DFT results

formula & symmetry & system & functional & remark & formation energy [eV/atom] & measured \\
\hline
Be$_2$PdRh & Fm$\bar{3}$m & - & DFT-r2SCAN & - & -0.65 & - \\
BiZr$_3$ & Pm$\bar{3}$m & - & DFT-PBE & - & -0.20 & - \\
Al$_2$As$_3$B & P3m1 & - & DFT-PBEsol & - & -0.09 & - \\
Au$_4$SrZn$_2$ & I4/mmm & - & r²SCAN+rVV10 & - & -0.46 & - \\
B$_4$V$_3$ & Immm & - & DFT-r2SCAN & - & -0.88 & formation enthalpy = -486.6 kJ/mol, or -0.72047 eV/atom (298 K) \\
BTiV & P$\bar{6}$2m & - & DFT-r2SCAN & - & -0.54 & - \\
Sc4As3P & Pm-3m & - & DFT-PBEsol & - & -1.45 & - \\
BNi$_6$Zn$_2$ & P$\bar{3}$m1 & - & DFT-r2SCAN & - & -0.16 & - \\
Ac$_2$S$_3$SnTh & Cc & - & r²SCAN+rVV10 & - & -1.87 & - \\
RbReO2Cl4 & P1 & - & r²SCAN+rVV10 & - & -1.46 & - \\
S$_2$Se$_4$Sn$_3$ & P$\bar{3}$m1 & P-3m1 order with 17% unlike pairs & DFT (LDA) & doubtful: it includes the strain energy of another functional's geometry & -0.36 & - \\
B$_4$CrFe$_8$MnSi$_2$ & I4/m & - & DFT-PBEsol & - & -0.41 & - \\
MoPdZr$_2$ & P4/mmm & - & DFT-r2SCAN & - & -0.41 & - \\
MoS2Br12 & C2/m & - & r²SCAN+U+rVV10 & - & -0.22 & - \\
NaO$_2$Sc & C2/c & - & r²SCAN+rVV10 & - & -3.13 & - \\
TaRe2SiN2 & P-3m1 & - & DFT-r2SCAN & - & -0.58 & - \\
ILaSn & P$\bar{3}$m1 & - & r²SCAN+rVV10 & - & -1.15 & - \\
CaF2-type cobalt disilicide & - & - & DFT-PBEsol & - & -0.56 & formation enthalpy = -24.6 kcal/mol (298 K) \\
HfMo$_2$ReTa$_2$ & P4/mmm & - & DFT-PBE & - & -0.20 & - \\
GeO2 & R3 & - & DFT-HSE06 & - & -1.66 & GeO2 (phase not stated): formation enthalpy = -535 kJ/mol \\
As$_4$FeGa$_3$ & P$\bar{4}$m2 & - & r²SCAN+rVV10 & - & -0.26 & - \\
Mo$_2$Se$_6$W & P3m1 & - & r²SCAN+D4 & - & -0.71 & - \\
In$_2$LuMg & P4/mmm & - & DFT-r2SCAN & - & -0.43 & - \\
Cl$_3$OP & Pnma & - & r²SCAN+D4 & - & -1.25 & Cl3OP (phase not stated): formation enthalpy = -628.9 kJ/mol, or -1.3035 eV/atom (298 K) \\